DFT results

crystal, symmetry, theory, result
hexagonal Y3FeGa5, P-62m, PBEsol, unit cell volume (9 atoms) 168.4 Å³
hcp Al, P63/mmc, EAM (force field), unit cell volume (2 atoms) 33.97 Å³
cubic RhAsSe, P2_13, PBEsol, unit cell volume (12 atoms) 207.5 Å³; volume per atom 17.29 Å³
tetragonal NaBeAs, P4/nmm, PBEsol, unit cell volume 102.3 Å³; number of atoms in the cell 6
hexagonal Mn3Pt, P6_3/mmc, r2SCAN, unit cell volume (Z = 2) 116.4 Å³
B4 magnesium selenide, -, PBE, unit cell volume (4 atoms) 110.0 Å³
monoclinic Sr7Fe2Se10, C2/m, r2SCAN, unit cell volume 1108 Å³; number of formula units Z 2
monoclinic LiFeSi2O6, C2, r2SCAN+U, unit cell volume (20 atoms) 269.4 Å³; volume per atom 13.47 Å³
ZnAl2Te4, P2, r2SCAN+rVV10, unit cell volume (Z = 2) 428.3 Å³
NbZrO4, P-4m2, optB86b-vdW, unit cell volume (6 atoms) 65.30 Å³
monoclinic TeBr2 (tellurium dibromide), P2_1/c, rev-vdW-DF2, unit cell volume (Z = 2) 196.1 Å³
AgCd2AlTe4, P1, MACE-MPA-0 (machine-learned potential), unit cell volume (16 atoms) 552.0 Å³
orthorhombic LaSb2 (lanthanum diantimonide), Cmce, PET-OMat-S (machine-learned potential), unit cell volume 741.9 Å³; number of formula units Z 8
ZnSc2Se4, Fd-3m, r2SCAN, unit cell volume (56 atoms) 1331 Å³
rhombohedral NF3 (nitrogen trifluoride), R3m, rev-vdW-DF2, unit cell volume (hexagonal axes) 196.0 Å³; number of formula units Z 3; volume per atom 16.33 Å³
orthorhombic Zr36CrGe17N18, Amm2, PBEsol, unit cell volume (144 atoms) 2228 Å³; volume per atom 15.47 Å³
cubic Mo3As, Pm-3n, r2SCAN, unit cell volume 120.3 Å³; number of atoms in the cell 8
Mg3CdO4, Pm-3m, PET-OMAD-S (machine-learned potential), unit cell volume 84.96 Å³; number of formula units Z 1
hexagonal LaZnAl, P6_3mc, PBEsol, unit cell volume 137.8 Å³; number of atoms in the cell 6; volume per atom 22.97 Å³
orthorhombic Ni3PtSi4, Pmm2, r2SCAN, unit cell volume 97.44 Å³; number of formula units Z 1
V4Fe2N, Fd-3m, r2SCAN, unit cell volume 1285 Å³; number of formula units Z 16
Fe2Co, Fd-3m, EAM (force field), unit cell volume 294.3 Å³; number of atoms in the cell 24
triclinic Ti29N35, P-1, OFR2, unit cell volume 636.8 Å³; number of atoms in the cell 64
tetragonal KGaTe2, I-42d, PET-OMat-S (machine-learned potential), unit cell volume (16 atoms) 610.2 Å³